DFT results

Nb₃Ta₂Ti (P4/mmm), -1.5% uniaxial deformation along [110] | CHGNet 0.3.0 (machine-learned potential) | wavenumber of the lowest-lying optical phonon at the Brillouin zone centre (negative if imaginary): 32.47 cm^-1